Simulation summary

titanium nitride (Ti9N) in P6322 was studied in r²SCAN, where its unit cell volume (Z = 2) equals 319.2 Å³.

Hg2AgInSe4 in I-42m was studied in LDA, where its unit cell volume (Z = 2) equals 436.8 Å³.

KSrGeO3F in P-6m2 was studied in r²SCAN, where its unit cell volume (7 atoms) equals 134.1 Å³ and its volume per atom equals 19.15 Å³.

BaCdAg2Te2F2 in P4mm was studied in r²SCAN, where its unit cell volume equals 182.0 Å³, its number of atoms in the cell equals 8 and its volume per atom equals 22.75 Å³.

Within r²SCAN-L, tungsten vanadium carbide (WVC2) in Pmm2 is found to have a unit cell volume (4 atoms) of 39.83 Å³.

Within r²SCAN, ZnAlSbTe in R3m is found to have a unit cell volume (hexagonal axes, 12 atoms) of 348.6 Å³.

Within PBE+D3, gadolinium silicide (Gd5Si3) in P63/mcm is found to have a unit cell volume of 390.4 Å³, a number of formula units Z of 2 and a volume per atom of 24.40 Å³.

Within B3LYP, chalcopyrite copper aluminum diselenide is found to have a unit cell volume (Z = 4) of 366.6 Å³ and a volume per atom of 22.91 Å³.

beryllium telluride in P42/mnm was studied in r²SCAN+D3(BJ)-ATM, where its unit cell volume (Z = 4) equals 187.2 Å³ and its volume per atom equals 23.40 Å³.

NbI3Br in C2/m was studied in rVV10, where its unit cell volume (Z = 4) equals 690.2 Å³ and its volume per atom equals 34.51 Å³.

antifluorite sodium sulfide in Fm-3m was studied in PBEsol, where its unit cell volume equals 275.8 Å³ and its number of formula units Z equals 4.

Within HSE06, FrAlSiO4 in F-43m is found to have a unit cell volume of 474.3 Å³, a number of atoms in the cell of 28 and a volume per atom of 16.94 Å³.